Calculated properties

Within r2SCAN, Y5ZrN6 (yttrium zirconium nitride) in No. 12 is found to have an E above hull of 0.0 meV/atom, a cohesive energy of 6.56 eV per atom, a N(E_F) of 0.13 per eV per atom, an unenhanced Sommerfeld coefficient γ of 3.6 mJ/(mol K²) and a mass per unit volume of 6.09 g/cm3.
CrZn3 intermetallic in No. 139 was studied in r2SCAN, where its E above hull equals 80 meV/atom, its cohesive energy equals 1.98 eV per atom, its N(E_F) equals 0.32 per eV per atom, its unenhanced Sommerfeld coefficient γ equals 3.04 mJ/(mol K²) and its mass per unit volume equals 7.23 g/cm3.
Y4MgAl3 intermetallic in No. 123 was studied in r2SCAN, where its E above hull equals 17 meV/atom, its cohesive energy equals 4.00 eV per atom, its N(E_F) equals 0.47 per eV per atom, its unenhanced Sommerfeld coefficient γ equals 8.80 mJ/(mol K²) and its mass per unit volume equals 3.96 g/cm3.
Within r2SCAN, CaRhSn in Pnma is found to have an E above hull of 26 meV/atom, a cohesive energy of 4.32 eV per atom, a N(E_F) of 0.58 per eV per atom, an unenhanced Sommerfeld coefficient γ of 4.08 mJ/(mol K²), a mass per unit volume of 6.66 g/cm3 and a ΔH_f (incl. SOC) of -0.722 eV per atom.
La16Al13 intermetallic in No. 189 was studied in r2SCAN, where its E above hull equals 5 meV/atom, its cohesive energy equals 4.20 eV per atom, its N(E_F) equals 0.71 per eV per atom, its unenhanced Sommerfeld coefficient γ equals 48.7 mJ/(mol K²) and its mass per unit volume equals 5.21 g/cm3.
Within r2SCAN, TbCo2Ge2 (terbium cobalt germanide) in No. 139 is found to have an E above hull of 0.0 meV/atom, a N(E_F) of 0.49 per eV per atom, an unenhanced Sommerfeld coefficient γ of 5.85 mJ/(mol K²), a mass per unit volume of 8.86 g/cm3 and a net magnetic moment excluding 4f moments of 0.00 μB per formula unit.
Within r2SCAN, BaPdGa3 intermetallic in No. 63 is found to have an E above hull of 5 meV/atom, a cohesive energy of 3.55 eV per atom, a N(E_F) of 0.34 per eV per atom, an unenhanced Sommerfeld coefficient γ of 4.05 mJ/(mol K²) and a mass per unit volume of 6.94 g/cm3.
Nb4Fe2C (niobium iron carbide) in No. 227 was studied in r2SCAN, where its E above hull equals 33 meV/atom, its cohesive energy equals 6.33 eV per atom, its N(E_F) equals 0.63 per eV per atom, its unenhanced Sommerfeld coefficient γ equals 10.36 mJ/(mol K²) and its mass per unit volume equals 8.09 g/cm3.
MgAg2Au intermetallic in No. 123 was studied in r2SCAN, where its E above hull equals 47 meV/atom, its cohesive energy equals 2.98 eV per atom, its N(E_F) equals 0.27 per eV per atom, its unenhanced Sommerfeld coefficient γ equals 2.56 mJ/(mol K²), its mass per unit volume equals 10.45 g/cm3 and its ΔH_f (incl. SOC) equals -0.261 eV per atom.
YZn5 intermetallic in No. 191 was studied in r2SCAN, where its E above hull equals 0.0 meV/atom, its cohesive energy equals 2.26 eV per atom, its N(E_F) equals 0.30 per eV per atom, its unenhanced Sommerfeld coefficient γ equals 4.20 mJ/(mol K²) and its mass per unit volume equals 6.95 g/cm3.
Within r2SCAN, YScZnIn in F-43m is found to have an E above hull of 56 meV/atom, a cohesive energy of 3.47 eV per atom, a N(E_F) of 0.74 per eV per atom, an unenhanced Sommerfeld coefficient γ of 7.00 mJ/(mol K²) and a mass per unit volume of 5.77 g/cm3.
Sr3Pa2ZrN6 (strontium protactinium zirconium nitride) in No. 12 was studied in r2SCAN, where its E above hull equals 34 meV/atom, its cohesive energy equals 5.94 eV per atom, its N(E_F) equals 0.55 per eV per atom, its unenhanced Sommerfeld coefficient γ equals 15.5 mJ/(mol K²), its mass per unit volume equals 7.79 g/cm3 and its ΔH_f (incl. SOC) equals -1.578 eV per atom.